First-principles data

AlCuSe₄Zn₂ (I-42m) / r²SCAN shifted to the HSE06 gap / n_∞: 2.48 / ε_∞: 6.15 / refractive index n (λ = 589 nm): 2.66 / long-wavelength birefringence: 0.005 / Δn at 589 nm: 0.012 / direct-transition absorption onset at α = 1 × 10⁴ cm⁻¹: 2.36 eV